DFT results

SnAgLa in F-43m, no. 216
functional: MS2
unit cell volume (Z = 4): 330.2 Å³
volume per atom: 27.51 Å³

Zn3CdS4 in Pm, no. 6
functional: revPBE+D3
unit cell volume: 167.5 Å³
number of formula units Z: 1

Pt4PdLa in Cmmm, no. 65
functional: DFT (r2SCAN)
unit cell volume (Z = 2): 223.7 Å³
volume per atom: 18.64 Å³

C3Si in R3m, no. 160
functional: SevenNet-l3i5 (machine-learned potential)
unit cell volume (hexagonal axes, 12 atoms): 95.68 Å³

ZnCdPF in P-6m2, no. 187
functional: PET-MAD-S 1.6 (machine-learned potential)
unit cell volume (4 atoms): 73.95 Å³

B1 YSe
functional: DFT (LDA)
unit cell volume (Z = 4): 179.1 Å³

Pd9CaSb2 in P4/mmm, no. 123
functional: DFT (r2SCAN)
unit cell volume: 198.0 Å³
number of atoms in the cell: 12

CuSbS in Pmn2_1, no. 31
functional: DFT (LDA)
unit cell volume (6 atoms): 112.9 Å³

GaScO3 in R-3, no. 148
functional: DFT (PBE)
unit cell volume (hexagonal axes, Z = 6): 329.2 Å³
volume per atom: 10.97 Å³

InCuAg2 in Pmmm, no. 47
functional: BEEF-vdW
unit cell volume: 72.89 Å³
number of atoms in the cell: 4

Al17Co4Ba3 in Cmmm, no. 65
functional: DFT (r2SCAN)
unit cell volume (48 atoms): 915.8 Å³
volume per atom: 19.08 Å³

HfTi3CN3 in R3m, no. 160
functional: DFT (r2SCAN)
unit cell volume (hexagonal axes): 245.3 Å³
number of formula units Z: 3

TiZrBa2O6 in Amm2, no. 38
functional: DFT (r2SCAN)
unit cell volume (20 atoms): 281.6 Å³

Ga2In2AlP5 in I-4m2, no. 119
functional: DFT (PBE)
unit cell volume (20 atoms): 460.0 Å³

MnGdSi in P4/nmm, no. 129
functional: DFT (PBE)
unit cell volume: 112.1 Å³
number of atoms in the cell: 6
volume per atom: 18.68 Å³

VSb3Se8 in R-3m, no. 166
functional: r2SCAN+rVV10
unit cell volume (hexagonal axes): 926.3 Å³
number of atoms in the cell: 36
volume per atom: 25.73 Å³

InSc2N3 in C2/m, no. 12
functional: DFT (LDA)
unit cell volume (24 atoms): 273.3 Å³

CuRh3 in P-6m2, no. 187
functional: DFT (PBE)
unit cell volume: 55.27 Å³
number of formula units Z: 1

Ta3NbSe10 in Pmm2
functional: SevenNet-0 (machine-learned potential)
unit cell volume: 374.4 Å³
number of formula units Z: 1

CaTlI3 in Imma, no. 74
functional: HSEsol
unit cell volume: 829.4 Å³
number of formula units Z: 4
volume per atom: 41.47 Å³

GaAl6P4As3 in R3m, no. 160
functional: SevenNet-l3i5 (machine-learned potential)
unit cell volume (hexagonal axes, 42 atoms): 918.8 Å³

ZrSc2In in P4/mmm, no. 123
functional: WC
unit cell volume: 89.05 Å³
number of formula units Z: 1
volume per atom: 22.26 Å³

Bi5In2Ni3 in P-3m1, no. 164
functional: r2SCAN+rVV10
unit cell volume: 2278 Å³
number of formula units Z: 8

Ru2Ba3O7 in Cmmm, no. 65
functional: r2SCAN+rVV10
unit cell volume: 343.7 Å³
number of formula units Z: 2

KCa2Ta3O10 in P-1
functional: DFT (r2SCAN)
unit cell volume: 887.0 Å³
number of atoms in the cell: 64
volume per atom: 13.86 Å³

Sc2Th2Y5 in Cmcm, no. 63
functional: r2SCAN+rVV10
unit cell volume (Z = 4): 1119 Å³

MoC2 in P6_222, no. 180
functional: DFT (PBE)
unit cell volume (9 atoms): 78.87 Å³
volume per atom: 8.763 Å³

Sn4CuCo in P4/mmm, no. 123
functional: DFT (LDA)
unit cell volume: 118.8 Å³
number of formula units Z: 1

ZnCdMgS3 in Cmc2_1, no. 36
functional: PBE+D3(BJ)
unit cell volume (24 atoms): 543.1 Å³

VTiScN3 in Imm2, no. 44
functional: DFT (r2SCAN)
unit cell volume (12 atoms): 118.9 Å³
volume per atom: 9.910 Å³

AlZr2N MAX phase
functional: DFT (PBEsol)
unit cell volume: 128.6 Å³
number of atoms in the cell: 8
volume per atom: 16.07 Å³

InAl3Sb2As2 in Cmm2, no. 35
functional: DFT (r2SCAN)
unit cell volume: 437.8 Å³
number of formula units Z: 2
volume per atom: 27.36 Å³